DFT results

compound & symmetry & functional & result \\
\hline
orthorhombic YCo2Al10 & No. 63 & r²SCAN & volume of the unit cell (Z = 4) 791.4 Å³ \\
triclinic Na2Ni3O5 & No. 2 & r²SCAN+U+rVV10 & volume of the unit cell 387.2 Å³; number of formula units Z 4; volume per atom 9.680 Å³ \\